Simulation summary

MACE-MPA-0 (machine-learned potential) predicts that Pb2SSe (R-3m, rhombohedral) has a unit-cell volume (hexagonal axes) of 344.6 Å³ and a number of formula units Z of 3.
r²SCAN+U gives Fe11O16 (Cmc2_1, orthorhombic) a unit-cell volume of 1162 Å³ and a number of formula units Z of 4.
DFT (r2SCAN) predicts that Ag5In2Sn (I4/mmm) has a unit-cell volume (Z = 2) of 316.6 Å³.
DFT-PBEsol gives InGa2Al3As4P2 (P1, triclinic) a unit-cell volume (24 atoms) of 546.5 Å³ and a volume per atom of 22.77 Å³.
PBE+D3(BJ) gives LiSbO2 (P3m1) a unit-cell volume of 59.82 Å³ and a number of formula units Z of 1.
DFT (r2SCAN) predicts that Ca3SiO (Imma) has a unit-cell volume of 417.7 Å³, a number of formula units Z of 4 and a volume per atom of 20.89 Å³.
DFT (r2SCAN) gives Ce2MgPd3Si4 (P-4m2, tetragonal) a unit-cell volume (Z = 1) of 184.7 Å³.
DFT-PBEsol predicts that thortveitite-type indium disilicate has a unit-cell volume (Z = 2) of 265.2 Å³ and a volume per atom of 12.05 Å³.
r²SCAN+D3(BJ)-ATM predicts that La2AsSe (R-3m, rhombohedral) has a unit-cell volume (hexagonal axes, Z = 3) of 345.6 Å³ and a volume per atom of 28.80 Å³.
r²SCAN+rVV10 predicts that Zr2In2Si3Te (Pmmn, orthorhombic) has a unit-cell volume of 670.1 Å³ and a number of formula units Z of 4.
r²SCAN+rVV10 predicts that BiScSe3 (Pnma, orthorhombic) has a unit-cell volume (20 atoms) of 530.0 Å³.
PET-MAD-S 1.6+D3(BJ) (machine-learned potential) gives HfRuI6 (P-31m, trigonal) a unit-cell volume of 278.5 Å³ and a number of atoms in the cell of 8.
hybrid DFT (HSE06) gives Co2PtAl4 (C2/m) a unit-cell volume (Z = 2) of 185.8 Å³.
SCAN+rVV10 gives Ta3Ru (Immm, orthorhombic) a unit-cell volume (Z = 2) of 131.0 Å³.
DFT (r2SCAN) gives Y2CoOs3 (R-3m) a unit-cell volume (hexagonal axes, Z = 3) of 311.9 Å³ and a volume per atom of 17.33 Å³.
HSEsol gives BaYTiN3 (C2/c, monoclinic) a unit-cell volume of 365.3 Å³, a number of formula units Z of 4 and a volume per atom of 15.22 Å³.